1. orthorhombic intermetallic TiPt₂Zn₂ [Cmmm]: DFT-r2SCAN wavelength (dip in reflectance) 410 nm, reflectance (dip in reflectance) 44 %
2. cubic intermetallic PtSn [Pm-3m]: RPA@r2SCAN (remark: doubtful: it includes the strain energy of another functional's geometry) energy relative to the P63/mmc structure 378.1 meV/atom